DFT results

| compound | symmetry | functional | remark | result |
|---|---|---|---|---|
| KMgSb | P4/nmm | PET-OMAD-S (machine-learned potential) | - | cell volume V 186.4 Å³; number of atoms in the cell 6 |
| TiVO4(OH) | Pnma | r2SCAN+U+rVV10 | - | cell volume V (Z = 4) 375.4 Å³ |
| Ba3Au4Se4F2 | Fmmm | r2SCAN+rVV10 | - | cell volume V (Z = 4) 1269 Å³; volume per atom 24.40 Å³ |
| TlF | Pbcm | LDA | doubtful | cell volume V 156.0 Å³; number of formula units Z 4 |
| Sr4AuGa3 | Pmm2 | r²SCAN | - | cell volume V (Z = 1) 246.5 Å³; volume per atom 30.81 Å³ |
| ZnBeO2 | I-42d | r²SCAN | - | cell volume V (16 atoms) 144.0 Å³ |
| Mo4Au3O12 | Im-3 | PBEsol | - | cell volume V (38 atoms) 444.6 Å³; volume per atom 11.70 Å³ |
| V12PtGe3 | Pmmm | r²SCAN | - | cell volume V 213.9 Å³; number of formula units Z 1 |
| MoRu2Co | P4/mmm | PBEsol | - | cell volume V 51.82 Å³; number of atoms in the cell 4; volume per atom 12.96 Å³ |
| Zr2GeTiO8 | I-4 | r²SCAN | - | cell volume V (24 atoms) 254.8 Å³; volume per atom 10.62 Å³ |
| Ta2CrFeC3 | Cm | r²SCAN | - | cell volume V (14 atoms) 155.1 Å³; volume per atom 11.08 Å³ |
| HfZrTi2N4 | R3m | PBEsol | - | cell volume V (hexagonal axes) 251.1 Å³; number of atoms in the cell 24 |
| InGaAlN3 | P3m1 | RPBE | - | cell volume V (6 atoms) 77.73 Å³ |
| C54 TiSi2 | - | MACE-MPA-0 (machine-learned potential) | - | cell volume V (Z = 8) 335.9 Å³; volume per atom 14.00 Å³ |
| ScZrTcZn | F-43m | r²SCAN | - | cell volume V 284.5 Å³; number of atoms in the cell 16; volume per atom 17.78 Å³ |
| InGa2BSb4 | R3m | MS1 | - | cell volume V (hexagonal axes, 24 atoms) 663.2 Å³; volume per atom 27.64 Å³ |
| Zr4ZnSb | P4/mcc | r²SCAN | - | cell volume V (Z = 2) 257.5 Å³; volume per atom 21.46 Å³ |
| bronze-phase TiO2 | - | r2SCAN+rVV10 | - | cell volume V (24 atoms) 283.9 Å³ |
| B3 AlSb | - | CHGNet 0.3.0+D3(BJ) (machine-learned potential) | - | cell volume V 230.3 Å³; number of atoms in the cell 8; volume per atom 28.79 Å³ |
| Ru4CuGa5 | P4/mmm | r²SCAN | - | cell volume V 134.3 Å³; number of formula units Z 1; volume per atom 13.43 Å³ |
| Y2AlPbSi2 | P-1 | AM05 | - | cell volume V 128.0 Å³; number of atoms in the cell 6 |
| Cr4ZrSe8 | P-3m1 | SevenNet-0 (machine-learned potential) | - | cell volume V 277.4 Å³; number of formula units Z 1 |
| GaBAs2 | R3m | PBEsol | - | cell volume V (hexagonal axes, 24 atoms) 431.3 Å³ |
| Rb2XeF8 | Imm2 | r²SCAN | - | cell volume V (Z = 2) 384.8 Å³ |
| Pd5Si3 | C2/c | r²SCAN | - | cell volume V 461.8 Å³; number of formula units Z 4; volume per atom 14.43 Å³ |
| Ga3B4N4P3 | R3m | r2SCAN+rVV10 | - | cell volume V (hexagonal axes, 42 atoms) 473.3 Å³ |
| FeGeP2 | Pna21 | r²SCAN | - | cell volume V (16 atoms) 308.2 Å³ |
| ZrN | P-62m | SevenNet-0 (machine-learned potential) | - | cell volume V 80.82 Å³; number of atoms in the cell 6 |
| SrCuZnF6 | C2 | r2SCAN+U | - | cell volume V 253.6 Å³; number of atoms in the cell 18; volume per atom 14.09 Å³ |
| BaWF6 | P312 | SCAN+rVV10 | - | cell volume V (Z = 1) 146.8 Å³; volume per atom 18.35 Å³ |
| Au4Tl2Sb | P-1 | r²SCAN | - | cell volume V (Z = 2) 343.6 Å³ |
| WMoO4 | Cm | PET-OMat-S+D3(BJ) (machine-learned potential) | - | cell volume V 139.7 Å³; number of formula units Z 2 |